{"formula": "Np4S3O", "sg": "Pm-3m", "xc": "SevenNet-l3i5 (machine-learned potential)", "conventional cell volume (Z = 1) [Å³]": 159.1}
{"formula": "TiTeO4", "sg": "Cmmm", "xc": "PBEsol", "volume of the conventional unit cell (Z = 2) [Å³]": 145.9}
{"formula": "SrCaRu2O6", "sg": "#123", "xc": "PBE", "cell volume [Å³]": 123.0, "number of formula units Z": 1}
{"formula": "YSc2Al2N5", "sg": "#166", "xc": "PBEsol", "unit cell volume (hexagonal axes) [Å³]": 318.8, "number of atoms in the cell": 30}
{"formula": "Hf2Ti2CN", "sg": "#65", "xc": "SevenNet-l3i5 (machine-learned potential)", "unit cell volume [Å³]": 173.1, "number of formula units Z": 2, "volume per atom [Å³]": 14.42}
{"formula": "KBH4", "sg": "#137", "xc": "r2SCAN+D4", "volume of the unit cell (12 atoms) [Å³]": 140.9, "volume per atom [Å³]": 11.74}
{"formula": "Ac2MnScS6", "sg": "#14", "xc": "r2SCAN", "unit cell volume (Z = 2) [Å³]": 461.4, "volume per atom [Å³]": 23.07}
{"formula": "VAlO3", "sg": "#155", "xc": "MACE-MPA-0 (machine-learned potential)", "unit cell volume (hexagonal axes, 30 atoms) [Å³]": 289.1}
{"formula": "Ni3GeSi2", "sg": "Pmmn", "xc": "MACE-MPA-0 (machine-learned potential)", "volume of the unit cell (Z = 2) [Å³]": 145.2}
{"formula": "Cu2TlAlSe4", "sg": "#82", "xc": "PBEsol", "cell volume (16 atoms) [Å³]": 370.2}
{"formula": "half-Heusler HfCoSb", "sg": "#216", "xc": "r2SCAN", "unit cell volume (Z = 4) [Å³]": 219.1, "volume per atom [Å³]": 18.26}
{"formula": "Y3AuAl3Si2", "sg": "#189", "xc": "PBEsol", "cell volume [Å³]": 173.7, "number of formula units Z": 1}
{"formula": "Sc2Ge2Te5", "sg": "#12", "xc": "r2SCAN+rVV10", "unit-cell volume (Z = 2) [Å³]": 521.1}
{"formula": "Na2RbPS4", "sg": "#121", "xc": "SG4", "unit cell volume (Z = 2) [Å³]": 409.6, "volume per atom [Å³]": 25.60}
{"formula": "AlSbSSe3", "sg": "#1", "xc": "PBEsol", "volume of the unit cell [Å³]": 165.0, "number of atoms in the cell": 6, "volume per atom [Å³]": 27.50}
{"formula": "WSbAsSe2", "sg": "Pca21", "xc": "HSE06+D3", "volume of the unit cell [Å³]": 435.4, "number of formula units Z": 4}